PBEsol predicts that AgAl3 in I4/mmm has a unit cell volume of 131.5 Å³ and a number of formula units Z of 2. PBE predicts that disilver selenide in P212121 has a cell volume (Z = 4) of 246.6 Å³ and a volume per atom of 20.55 Å³. r²SCAN predicts that BaAg2SnGe in I4mm has a volume of the unit cell (Z = 2) of 249.6 Å³ and a volume per atom of 24.96 Å³. PBEsol predicts that Cu8SeS4Te3 in Cmm2 has a conventional cell volume of 556.9 Å³, a number of atoms in the cell of 32 and a volume per atom of 17.40 Å³. MACE-MPA-0 (machine-learned potential) gives scandium monosilicate in I41/amd a unit cell volume (Z = 4) of 407.5 Å³. PBEsol gives Pt8PdAu3 in C2/m a cell volume (24 atoms) of 371.0 Å³. PBEsol gives Ti5VC2 in Pm a volume of the conventional unit cell (Z = 1) of 109.2 Å³ and a volume per atom of 13.65 Å³. LDA predicts that Zr2CO in R-3m has a unit cell volume (hexagonal axes, Z = 3) of 144.9 Å³ and a volume per atom of 12.08 Å³. optB86b-vdW predicts that Pb2O3 in P21/c has a unit cell volume (20 atoms) of 314.6 Å³. PBEsol predicts that zinc-blende AlAs in F-43m has a unit cell volume (Z = 4) of 183.2 Å³. LDA predicts that Zr2S3Se in P3m1 has a volume of the unit cell (6 atoms) of 130.5 Å³. HSEsol gives Ba8Bi8AtCl39 in P1 a unit cell volume of 1753 Å³ and a number of atoms in the cell of 56. r2SCAN+rVV10 predicts that hexagonal ferrous selenide in P63/mmc has a unit cell volume of 69.68 Å³ and a number of atoms in the cell of 4. r²SCAN gives KLi2AlF6 in P63/m a unit cell volume (20 atoms) of 260.2 Å³ and a volume per atom of 13.01 Å³. r2SCAN+U gives Ba4Co2Sc2O11 in Cm a unit cell volume (38 atoms) of 575.3 Å³. r²SCAN predicts that Ni3In2Si3O12 in Pnma has a conventional cell volume (80 atoms) of 907.2 Å³ and a volume per atom of 11.34 Å³. r²SCAN predicts that Ca16RuSi7O32 in Cm has a volume of the conventional unit cell (Z = 2) of 1552 Å³ and a volume per atom of 13.86 Å³. r²SCAN gives CaNi2Zn3 in P6/mmm a cell volume V (Z = 1) of 92.28 Å³. PBE predicts that Sn3Si5 in Pm has a cell volume V of 205.8 Å³ and a number of atoms in the cell of 8. r²SCAN gives WMo5Al2 in P-4m2 a cell volume of 121.3 Å³, a number of atoms in the cell of 8 and a volume per atom of 15.17 Å³. r²SCAN gives Ce2ONS in P3m1 a cell volume V of 91.35 Å³ and a number of atoms in the cell of 5. PW91 predicts that CdZnSe2 in R3m has a volume of the unit cell (hexagonal axes) of 321.8 Å³ and a number of formula units Z of 3. SevenNet-0 (machine-learned potential) gives ErAuSn in P63mc a volume of the unit cell of 143.0 Å³, a number of formula units Z of 2 and a volume per atom of 23.84 Å³. PBE+D3(BJ) gives NbW2S6 in Cm a volume of the conventional unit cell of 316.5 Å³ and a number of atoms in the cell of 18.